Computed values

formula, symmetry, measured, method, remark, result
orthorhombic BOF, "Pbca, No. 61", -, r2SCAN, -, D_calc 2.65 g/cc; energy above the convex hull of competing phases -12 meV per atom; cohesion energy 6.06 eV per atom
orthorhombic YZr2Te3 (yttrium zirconium telluride), "Amm2, No. 38", -, r²SCAN+rVV10, -, D_calc 7.06 g/cc; energy above the convex hull of competing phases 66 meV per atom; cohesion energy 5.17 eV per atom; electronic density of states at the Fermi level N(EF) 0.21 per eV per atom
hexagonal CsPuCO5, "P63/mmc, No. 194", -, PBEsol, -, D_calc 5.831 g/cc; mean nearest-neighbour (NN) spacing 1.717 angstrom; unit-cell parameter a 5.069 angstrom; unit cell dimension c 12.00 angstrom; mean distance d_avg of the 12 nearest atoms from the Cs site 3.290 angstrom
monoclinic BiMg2AlMo6O24, "Pc, No. 7", -, r2SCAN, -, D_calc 3.73 g/cc; energy above the convex hull of competing phases 44 meV per atom; cohesion energy 5.44 eV per atom
tetragonal Ta2FeB2 (tantalum iron boride), "P4/mbm, No. 127", -, r2SCAN, -, D_calc 12.97 g/cc; energy above the convex hull of competing phases -12 meV per atom; cohesion energy 7.28 eV per atom; electronic density of states at the Fermi level N(EF) 0.32 per eV per atom
"amorphous La2O3–Sc2O3 (76 mol% La2O3, 24 mol% Sc2O3)", -, -, r²SCAN+rVV10, a learned potential made the glass, material density 5.86 g/cc
cubic Pu-Ga compound PuGa, "Pm-3m, No. 221", -, PBEsol, -, D_calc 12.33 g/cc; mean nearest-neighbour (NN) spacing 3.017 angstrom; unit-cell parameter a 3.483 angstrom; shortest interatomic distance involving Ga 3.017 angstrom
cubic V-W compound VW, "Fd-3m, No. 227", -, r2SCAN, -, D_calc 13.37 g/cc; cohesion energy 6.40 eV per atom; electronic density of states at the Fermi level N(EF) 0.955 per eV per atom
hexagonal Co3N, -, Co3N (hexagonal close-packed): density 7.92 g/cm³, r2SCAN, -, D_calc 8.19 g/cc; energy above the convex hull of competing phases 174 meV per atom; cohesion energy 4.57 eV per atom; electronic density of states at the Fermi level N(EF) 0.43 per eV per atom
"amorphous Ta2O5–HfO2–Ga2O3 (73 mol% Ta2O5, 19.8 mol% HfO2, 7.2 mol% Ga2O3)", -, -, r²SCAN+rVV10, a learned potential made the glass, material density 7.568 g/cc; Young's modulus 102.640 GPa; average cation coordination 5.663; bond length (mean) 1.970 angstrom; E_form -3.030 eV per atom
monoclinic BaMoF7 (barium molybdenum fluoride), "P21/m, No. 11", -, r²SCAN+U, -, D_calc 4.71 g/cc
rhombohedral Ni3GeO6, "R3, No. 146", -, r²SCAN+U, -, D_calc 6.11 g/cc; energy above the convex hull of competing phases 52 meV per atom
amorphous Sb16Se84, -, -, r²SCAN+rVV10, -, material density 4.660 g/cc; Young's modulus 14.723 GPa; bond length (mean) 2.493 angstrom
"amorphous SnO2–GeO2–Ga2O3 (81 mol% SnO2, 16.4 mol% GeO2, 2.6 mol% Ga2O3)", -, -, r²SCAN+rVV10, a learned potential made the glass, material density 6.18 g/cc
trigonal Hf3Ti6Sn2C6Sb4, "P-31m, No. 162", -, r2SCAN, -, D_calc 7.49 g/cc; energy above the convex hull of competing phases 46 meV per atom; cohesion energy 5.96 eV per atom; electronic density of states at the Fermi level N(EF) 0.36 per eV per atom
Ca2Ni3Si5, Ibam, -, r2SCAN, -, D_calc 4.35 g/cc; energy above the convex hull of competing phases -1 meV per atom; cohesion energy 4.74 eV per atom; electronic density of states at the Fermi level N(EF) 0.33 per eV per atom
AgCd8Sb15, C2, -, r²SCAN+rVV10, -, D_calc 6.32 g/cc; energy above the convex hull of competing phases 84 meV per atom; cohesion energy 2.28 eV per atom
hexagonal Fe2GeAs, "P-6m2, No. 187", -, r2SCAN, -, D_calc 7.23 g/cc; energy above the convex hull of competing phases 94 meV per atom; cohesion energy 4.01 eV per atom; electronic density of states at the Fermi level N(EF) 0.48 per eV per atom
LaPd3In2, P6/mmm, -, r2SCAN, -, D_calc 9.12 g/cc; energy above the convex hull of competing phases 107 meV per atom; cohesion energy 4.19 eV per atom; electronic density of states at the Fermi level N(EF) 0.62 per eV per atom
orthorhombic Hf2B3 (hafnium boride), "Cmcm, No. 63", -, r2SCAN, -, D_calc 11.67 g/cc; energy above the convex hull of competing phases 7 meV per atom; cohesion energy 7.21 eV per atom; electronic density of states at the Fermi level N(EF) 0.23 per eV per atom
Co74B26 glass (at.%), -, -, r2SCAN, a learned potential made the glass, material density 8.21 g/cc
orthorhombic TlF3 (thallium fluoride), "Pnma, No. 62", density 8.65 g/cm³ (298 K), r2SCAN, -, D_calc 8.66 g/cc; energy above the convex hull of competing phases -223 meV per atom; cohesion energy 3.19 eV per atom
rhombohedral Bi2TeSe2, "R3m, No. 160", "Bi2TeSe2 (tetradymite structure, R-3m): density 7.94 g/cm³ (from X-ray cell)", r2SCAN, -, D_calc 7.25 g/cc; energy above the convex hull of competing phases 1 meV per atom; cohesion energy 2.76 eV per atom
monoclinic ordered In1.75Ga0.25O3, "C2/c, No. 15", -, r2SCAN, -, D_calc 6.98 g/cc; energy above the convex hull of competing phases 19 meV per atom; cohesion energy 4.55 eV per atom